Computed values

TlCu3In6GeSe13 (R3) was studied in r2SCAN+rVV10, where its volume of the conventional unit cell (hexagonal axes) equals 1908 Å³ and its number of atoms in the cell equals 72.
Al3GaO6 (Cm) was studied in SevenNet-0 (machine-learned potential), where its volume of the unit cell equals 198.1 Å³ and its number of formula units Z equals 2.
Within DFT (LDA), 3R-WS2 (R3m) is found to have a cell volume (hexagonal axes) of 153.6 Å³, a number of formula units Z of 3 and a volume per atom of 17.07 Å³.
MgCd2Ir9 (Imm2) was studied in MACE-MPA-0 (machine-learned potential), where its unit cell volume (24 atoms) equals 365.6 Å³.
Within r2SCAN+D4, monoclinic KClO3 is found to have a volume of the conventional unit cell of 166.4 Å³ and a number of formula units Z of 2.
LaCsTe2 (R-3m) was studied in r2SCAN+rVV10, where its unit cell volume (hexagonal axes, 12 atoms) equals 514.3 Å³ and its volume per atom equals 42.86 Å³.
Within SCAN, simple cubic Bi (Pm-3m) is found to have a unit cell volume of 33.77 Å³, a number of atoms in the cell of 1 and a volume per atom of 33.77 Å³.
Zn4CdTe5 (I-4m2) was studied in DFT (LDA), where its cell volume V (20 atoms) equals 564.5 Å³ and its volume per atom equals 28.23 Å³.
TiVB4 (Immm) was studied in DFT (r2SCAN), where its cell volume V equals 97.44 Å³ and its number of formula units Z equals 2.
Al2Zr6O (Fm-3m) was studied in DFT (r2SCAN), where its cell volume equals 692.3 Å³, its number of formula units Z equals 4 and its volume per atom equals 19.23 Å³.
Sn3Pd4Mg2 (C2/m) was studied in SevenNet-l3i5 (machine-learned potential), where its cell volume (18 atoms) equals 340.0 Å³.
WMnCuO6 (P42nm) was studied in r2SCAN+U, where its unit-cell volume equals 185.0 Å³ and its number of atoms in the cell equals 18.